DFT results

| formula | symmetry | theory | result |
|---|---|---|---|
| Ca3MnAl3Si2 | P-62m, hexagonal | r²SCAN | electric field gradient (EFG) Vzz at silicon nuclei -4.28 ×10²¹ V/m²; asymmetry parameter η of the Si EFG tensor 0.00 |
| Y6AuSe3S2 | C2/m | r²SCAN | electric field gradient (EFG) Vzz at sulfur nuclei 0.75 ×10²¹ V/m²; asymmetry parameter η of the S EFG tensor 0.17; magnitude of CQ(S) 1.25 MHz; highest S NQR frequency 0.630 MHz |